Computed values

Rb4RaAs2 [I212121] by r2SCAN+rVV10 → cell volume V 1120 Å³, number of atoms in the cell 28
LaNiCu [Pnma] by r²SCAN → cell volume (12 atoms) 223.2 Å³
MnCo3Fe6Ni6 [I4mm] by MACE-MPA-0 (machine-learned potential) → unit cell volume 365.3 Å³, number of formula units Z 2
KLiSO [P3m1] by PBE → unit cell volume (8 atoms) 168.7 Å³
GeAsSe [Pnna] by r2SCAN+D3(BJ) → unit cell volume (24 atoms) 615.1 Å³
half-Heusler HfIrSb [F-43m] by PET-OMat-S (machine-learned potential) → unit cell volume (Z = 4) 253.4 Å³
Ag2CuSn [Pmn21] by PBEsol → unit cell volume 134.2 Å³, number of formula units Z 2
Ca2ZnN2 [I4/mmm] by PBEsol+D3 → unit cell volume 152.6 Å³, number of atoms in the cell 10, volume per atom 15.26 Å³